Computed values

[DFT (r2SCAN)] Ti₄InSiN₂ [P6̄m2]: volume of the conventional unit cell = 106.4 Å³, number of formula units Z = 1
[rigid-ion Morse (force field)] LiNbO3-type ZnSnO3 [R3c]: volume of the conventional unit cell (hexagonal axes, 30 atoms) = 330.8 Å³, volume per atom = 11.03 Å³
[r²SCAN+SOC] BaAuIn₃ [I4mm]: volume of the conventional unit cell (Z = 2) = 277.4 Å³
[DFT (r2SCAN)] ScFeO₃ [R3̄c]: volume of the conventional unit cell (hexagonal axes, Z = 6) = 321.2 Å³, volume per atom = 10.71 Å³
[DFT (r2SCAN)] ZnGa2GeN4 [I-42m]: volume of the conventional unit cell = 182.4 Å³, number of formula units Z = 2
[DFT (PBEsol)] monoclinic gallium(III) selenide: volume of the conventional unit cell (Z = 4) = 486.6 Å³
[rVV10] Sn₄Ge₄Te₉S₃ [P1]: volume of the conventional unit cell (20 atoms) = 647.9 Å³, volume per atom = 32.39 Å³
[PET-OMAD-S (machine-learned potential)] AgLaF₄ [P4/mmm]: volume of the conventional unit cell = 94.17 Å³, number of formula units Z = 1
[DFT (PBEsol)] V₃Mo₂N₅ [R3̄m]: volume of the conventional unit cell (hexagonal axes) = 271.2 Å³, number of formula units Z = 3
[DFT (LDA)] Hg3ZnTe4 [Amm2]: volume of the conventional unit cell (16 atoms) = 515.9 Å³, volume per atom = 32.24 Å³
[DFT (PBE)] Cd₂SeSO₈ [Amm2]: volume of the conventional unit cell = 348.9 Å³, number of atoms in the cell = 24, volume per atom = 14.54 Å³
[DFT (r2SCAN)] V3S4 [C2/m]: volume of the conventional unit cell = 232.5 Å³, number of atoms in the cell = 14
[DFT (r2SCAN)] SrCu2GeTe4 [I-42m] (remark: doubtful: it relaxed to a cell whose proportions differ from the given one's by over 8%): volume of the conventional unit cell = 483.3 Å³, number of formula units Z = 2, volume per atom = 30.21 Å³
[DFT (LDA)] Tl₂Cu₂SnS₄ [Ibam]: volume of the conventional unit cell (Z = 4) = 756.0 Å³
[DFT (PBEsol)] LiMgBN₂ [I4̄m2]: volume of the conventional unit cell = 126.3 Å³, number of formula units Z = 2
[DFT (PBE)] TaAg₃ [Pm3̄m]: volume of the conventional unit cell (Z = 1) = 72.30 Å³
[DFT (LDA)] SiO₂ (silica) [P6₂22]: volume of the conventional unit cell (Z = 3) = 120.8 Å³
[DFT (r2SCAN)] SrSnO₃ (strontium stannate) [C2/m]: volume of the conventional unit cell (Z = 4) = 297.9 Å³
[r²SCAN+rVV10] Ni₂TiTe₃ [P2₁/m]: volume of the conventional unit cell = 270.7 Å³, number of formula units Z = 2
[DFT (r2SCAN)] Co₂NiAl₄ [P4/mmm]: volume of the conventional unit cell (7 atoms) = 90.58 Å³
[DFT (r2SCAN)] AlGa [P6̄m2]: volume of the conventional unit cell (2 atoms) = 33.37 Å³
[DFT (LDA)] CsClF [I4/mmm]: volume of the conventional unit cell = 309.0 Å³, number of atoms in the cell = 12
[optB88-vdW] Ta4SiCN2 [Pmm2]: volume of the conventional unit cell = 101.1 Å³, number of atoms in the cell = 8
[DFT (r2SCAN)] WPdSi [Pnma] (remark: doubtful: it relaxed to a cell whose proportions differ from the given one's by over 8%): volume of the conventional unit cell = 174.2 Å³, number of atoms in the cell = 12